Calculated properties

C₂O [Cmcm] by r2SCAN+D4 → energy barrier for interlayer sliding 2.65 meV Å⁻², interlayer sliding barrier (at the harder gap if there are two) 2.65 meV Å⁻²